First-principles data

ScAuZn2 in Fm-3m; PET-OMAD-S (machine-learned potential); unit cell volume (16 atoms): 251.9 Å³; volume per atom: 15.75 Å³
Sc3BiTe2 in Immm; r²SCAN; unit cell volume (Z = 2): 312.5 Å³
monoclinic F6 K3 Pu1 in P2_1/c; r²SCAN; unit cell volume (Z = 2): 388.6 Å³
cubic Ag1 Li2 Sb1 in F-43m; PBEsol; unit cell volume (16 atoms): 281.1 Å³
tetragonal Nb1 Si2 Ta1 Y2 in P-4m2; HSE03; unit cell volume (6 atoms): 124.0 Å³
trigonal Al1 Ga1 In1 Sb3 in P3m1; LDA; unit cell volume (Z = 1): 180.4 Å³; volume per atom: 30.06 Å³
monoclinic Hg1 Na2 O4 Si1 in Pc; r²SCAN; unit cell volume (Z = 2): 223.8 Å³; volume per atom: 13.99 Å³
hexagonal Co1 Ge1 N2 in P6_3/mmc; LDA; unit cell volume: 79.07 Å³; number of atoms in the cell: 8
HfTiN2 in P63/mmc; r²SCAN; unit cell volume: 85.52 Å³; number of atoms in the cell: 8; volume per atom: 10.69 Å³
tetragonal In1 Ni6 Ta1 in P4/mmm; PBEsol; unit cell volume: 97.18 Å³; number of atoms in the cell: 8
tetragonal Ca1 O6 Pb1 Ti2 in P4mm; HSE06 (remark: doubtful: it relaxed to a cell whose proportions differ from the given one's by over 8%); unit cell volume (10 atoms): 128.7 Å³; volume per atom: 12.87 Å³
B1 barium selenide; optB88-vdW; unit cell volume (Z = 4): 290.1 Å³
Sr2HfTiO6 in P4/mmm; PBEsol; unit cell volume: 129.5 Å³; number of atoms in the cell: 10
monoclinic Hf2 O8 Si1 Zr1 in Pm; PET-OMat-S (machine-learned potential); unit cell volume (Z = 1): 139.5 Å³
cubic Au1 Mn3 N1 in Pm-3m; r²SCAN; unit cell volume (5 atoms): 64.80 Å³
cubic Ag1 Cl6 Cs2 La1 in Fm-3m; WC; unit cell volume: 1275 Å³; number of formula units Z: 4
trigonal Ge1 Sn1 in P-3m1; PBEsol; unit cell volume: 114.5 Å³; number of formula units Z: 2; volume per atom: 28.62 Å³
CoBr2·2H2O in C2/m; r2SCAN+U+rVV10; unit cell volume: 243.2 Å³; number of atoms in the cell: 18
MgSnGeO5 in Amm2; SevenNet-0 (machine-learned potential); unit cell volume (32 atoms): 394.3 Å³
tetragonal Al1 Cu2 Rh1 in I4/mmm; HSE06; unit cell volume (Z = 2): 102.7 Å³
Na2MnU2(C2O4)6·4H2O in P-1; r2SCAN+U; unit cell volume: 588.3 Å³; number of formula units Z: 1; volume per atom: 11.10 Å³
RbSrBi in P-6m2; r²SCAN; unit cell volume: 156.2 Å³; number of atoms in the cell: 3; volume per atom: 52.06 Å³
tetragonal Mo1 Pd1 V1 in P4/nmm; PET-OMAD-S (machine-learned potential); unit cell volume (Z = 2): 85.88 Å³; volume per atom: 14.31 Å³
clausthalite (lead selenide); PBEsol; unit cell volume: 227.3 Å³; number of formula units Z: 4